Simulation summary

According to r2SCAN+rVV10, a-Hf9.9La9.9Al8.5Ta7O64.8 (remark: a learned potential made the glass) has a mass density of 6.956 g/cm^3, a Young's modulus of elasticity of 105.589 GPa, an average number of nearest neighbors per cation of 6.000, a mean bond length ⟨d⟩ of 2.163 Å and a formation energy of -3.502 eV per atom.

At the r2SCAN+U+rVV10 level, FeCuI2Cl2 [C2, no. 5] shows a VB1–VB2 splitting in the spin channel of the VBM of 0.01 eV.

According to r²SCAN, BiRh8Y3 [R3m, no. 160] has a number of electrons in occupied 6p states per Bi atom of 3.0 and a centroid of the occupied Bi 6p PDOS (E_F = 0) of -4.38 eV.

At the r2SCAN+U shifted to the HSE06 gap level, CeLi2CsCl6 [R-3, no. 148] shows a RI (long-wavelength limit) of 1.53, an ε_inf of 2.33, a n at 589 nm of 1.54, a Δn (long-wavelength limit) of 0.013, an optical anisotropy Δn (589 nm) of 0.014 and an Abbe's number of 62.

At the r²SCAN level, Pd7ZnP2 [I4/mmm] shows a maximum ρλ over the transport axes of 16.2 ×10⁻¹⁶ Ω m².

At the r2SCAN+rVV10 level, Sn2Cs3I2Br5 [I4/mmm, no. 139] shows an energy above hull (E_hull) of 0.0 meV atom⁻¹, an E_coh of 3.03 eV per atom, a ρ of 4.25 g/cm^3 and a formation enthalpy with spin-orbit coupling of -1.387 eV per atom.

At the HSE06+BSE level, LuSeF [Cmcm] shows an index of refraction n at a wavelength of 589 nm accounting for electron-hole attraction of 2.484.

At the r²SCAN level, ZnCo2ZrY [Imm2, no. 44] shows a bulk modulus B of 111 GPa.

According to r²SCAN, Al11CrCa [C2/m, no. 12] has a mean Bader basin volume V_Bader of Ca of 13.9 Å3, a mean Bader basin volume V_Bader of Cr of 17.5 Å3 and a mean Bader basin volume V_Bader of Al of 17.3 Å3.

At the r2SCAN+U level, FrZnNiF6 [Imma] shows a principal EFG component V_zz at the Fr site of -6.64 ×10²¹ V/m², a francium electric field gradient (EFG) asymmetry parameter of 0.27, a principal EFG component V_zz at the Zn site of -4.56 ×10²¹ V/m², a zinc electric field gradient (EFG) asymmetry parameter of 0.17, an absolute value of eQV_zz/h at the zinc nucleus of 13.4 MHz and a maximum zinc nuclear quadrupole resonance (NQR) frequency of 4.01 MHz.

According to r2SCAN+rVV10 with HSE06 band edges, InP(111)A with a Bi2Te2S(0001) overlayer, coincidence cell 2 has a valence band lineup (film measured from the substrate) of -0.821 eV and a conduction band lineup (film measured from the substrate) of -1.97 eV.

According to PBEsol, vanadium disilicide (VSi2) [I4/mmm, no. 139] (on the lattice of VGe2) has a Debye temperature Θ_D from the average sound velocity of 653.6 K. In the lab, unstrained VSi2 (P6222) shows a Debye temperature of 665 K (calorimetric, low-temperature specific heat).

According to HSE06, Co4Si [I4/m] (spins alternating (001) planes) has a density of electronic states g(E) within roughly 0.4 eV on either side of the Fermi level of 0.302 states/eV per atom and a highest spin magnetic moment among all atomic sites of 1.651 μB.

According to HSE06, ZnCaBaS3 [Cmcm, no. 63] has a calculated E_gap of 3.14 eV.

At the r2SCAN+U level, MnGa2O4 [Fd-3m] shows an energy above hull (E_hull) of 0.0 meV atom⁻¹ and a ρ of 5.68 g/cm^3.

At the EAM (force field) level, FeCo5Pd [R3m] shows a bulk modulus B of 168 GPa.